## Co2Hf3Si4 [C2/m]
PET-OMat-S (machine-learned potential) results
cell volume V: 271.0 Å³
number of atoms in the cell: 18
volume per atom: 15.05 Å³

## CoN₄Sc₂Si [P6̄m2]
PBEsol results
volume of the unit cell: 90.11 Å³
number of formula units Z: 1

## NaGdSe2 [R-3m]
MACE-MPA-0 (machine-learned potential) results
cell volume V (hexagonal axes, 12 atoms): 320.0 Å³

## La₄MgN₂Ti₂Zn [I4/mmm]
r2SCAN results
cell volume (20 atoms): 461.9 Å³

## IrMgPbSc [F4̄3m]
WC results
conventional cell volume (Z = 4): 292.9 Å³

## sulvanite Cu3NbS4 [P-43m]
PBEsol results
conventional cell volume: 159.7 Å³
number of atoms in the cell: 8
volume per atom: 19.96 Å³

## Bi2Sb2Te3 [R-3m]
r2SCAN+rVV10 results
unit cell volume (hexagonal axes, 21 atoms): 701.2 Å³

## Al₃Ga₂Sb₅ [C2]
PET-MAD-S 1.6 (machine-learned potential) results
cell volume: 586.1 Å³
number of formula units Z: 2

## LaLuNbO₈Ta [P2]
PBEsol results
volume of the unit cell (12 atoms): 151.7 Å³

## CsHg2Cl5 [C2/m]
r2SCAN+rVV10 results
conventional cell volume: 469.3 Å³
number of atoms in the cell: 16

## C₁₀H₂F₃ [Amm2]
r2SCAN results
conventional cell volume: 284.7 Å³
number of formula units Z: 2
volume per atom: 9.490 Å³

## Sr2GeSe4 [Pnma]
r2SCAN results
unit-cell volume: 920.1 Å³
number of atoms in the cell: 28

## monoclinic chromium trichloride
r2SCAN results
volume of the conventional unit cell: 377.0 Å³
number of atoms in the cell: 16
volume per atom: 23.56 Å³

## HfHgS₂ [R3̄m]
optB88-vdW results
volume of the conventional unit cell (hexagonal axes): 325.6 Å³
number of formula units Z: 3
volume per atom: 27.13 Å³

## O₈Si₃Ti [P2/m]
PBEsol results
unit-cell volume (12 atoms): 101.7 Å³
volume per atom: 8.472 Å³

## BKO₆Si₂ [P2₁2₁2₁]
PBEsol results
unit cell volume (40 atoms): 491.8 Å³